DFT results

V2MoN3 (space group R32); PBEsol; mean linear expansion coefficient α at 300 K 4.689 ×10⁻⁶ K⁻¹; thermodynamic Grüneisen parameter γth at 300 K 1.591; Cp at 300 K 104.88 J/(mol K); entropy S at T = 298.15 K 73.26 J/(mol K)